Simulation summary

(20$\bar{3}$)-oriented Lu$_{2}$Sc$_{3}$O$_{7}$ surface (C2/m, no. 12) / r²SCAN / surface energy σ 1.37 J/m^2
Cr2CoC (Pnma), (010) surface, 9.7 Å film / mBEEF (remark: doubtful: it includes the strain energy of another functional's geometry) / surface energy σ 2.22 J/m^2
(100)-oriented LiGe$_{2}$Br$_{5}$ surface (C2/m, no. 12) / r2SCAN+rVV10 / surface energy σ 0.12 J/m^2
(210)-oriented CsTlCu$_{2}$Ge$_{2}$Se$_{6}$ surface (P4cc, no. 103) / r²SCAN (remark: perhaps lowered by a distortion) / surface energy σ 0.19 J/m^2
(112)-oriented TaMnPt$_{2}$ surface (I4/mmm, no. 139) / r²SCAN / surface energy σ 2.05 J/m^2
(10$\bar{1}$3)-oriented HgGaAsPo surface (P3m1, no. 156) / r²SCAN / surface energy σ 0.23 J/m^2
(100)-oriented MgZn$_{2}$SSe$_{2}$ surface (I$\bar{4}$m2, no. 119), thickness t = 4.0 Å / GGA-PBEsol / surface energy σ 0.38 J/m^2
(110)-oriented chalcopyrite BeGeAs$_{2}$ surface / r2SCAN+rVV10 / surface energy σ 1.07 J/m^2
MnFe2B4 (Immm), (011) surface, ending in half a plane of Mn over B / r²SCAN / surface energy σ 2.93 J/m^2
(100)-oriented CdAsP surface (Pna2$_{1}$, no. 33) / r²SCAN / surface energy σ 0.48 J/m^2
(100)-oriented tetragonal GeS$_{2}$ surface (I$\bar{4}$2d, no. 122) / r2SCAN+rVV10 / surface energy σ 0.69 J/m^2
(100)-oriented NiSn$_{2}$ surface (Pnma, no. 62), thickness t = 10.1 Å / r2SCAN+rVV10 / surface energy σ 1.07 J/m^2
(102)-oriented kesterite-type Cu$_{2}$ZnSiTe$_{4}$ surface / r2SCAN+rVV10 / surface energy σ 0.57 J/m^2
(100)-oriented Ca$_{2}$Ir$_{2}$Ni surface (Immm, no. 71), thickness t = 8.7 Å / LDA / surface energy σ 1.95 J/m^2
ZnSe (P42/mnm), (001) surface, 12.0 Å film / r²SCAN / surface energy σ 0.43 J/m^2; vs lab value: ZnSe (F-43m): surface energy 0.6 J/m² ((110) face, fracture energy, fracture experiments)
(110)-oriented K$_{2}$CuBi surface (Cmcm, no. 63) / r2SCAN+rVV10 / surface energy σ 0.37 J/m^2